| Crystal | Space group | System | Theory | Remark | Result |
|---|---|---|---|---|---|
| CaMn2O4 | Pbcm | - | SCAN | - | formation energy -2.5 eV atom⁻¹ |
| FePd5S | P4/mmm | - | DFT (r2SCAN) | - | calculated band gap 0.0 eV |
| Mg2Pb5S5Se2 | Cm | substitutional P on the S site (site 5 of 5), substitution level 1/15 | PET-OMat-S (machine-learned potential) | - | substitution energy E_sub 1.7 eV |
| K4P3 | Cmcm | - | r2SCAN + SOC | The undoped crystal's own electrons and holes change the coefficient by 10 μV/K or more up to 10²¹ per cm³ at 300 K, up to 10²¹ at 600 K and up to 10²¹ at 900 K, and the second set's often at heavier doping and lower temperature too. Those values, of which some even have their sign reversed, hang on the overlap, and on giving electrons and holes the same relaxation time. r2SCAN can close a real gap. HSE06 gives these bands no gap | Seebeck coefficient Sa of the undoped material at 300 K -4 μV K⁻¹; Seebeck coefficient Sa of the undoped material at 600 K -8 μV K⁻¹; Seebeck coefficient Sa of the undoped material at 900 K -11 μV K⁻¹; undoped b-axis Seebeck coefficient at 300 K -26 μV K⁻¹; undoped b-axis Seebeck coefficient at 600 K -53 μV K⁻¹ |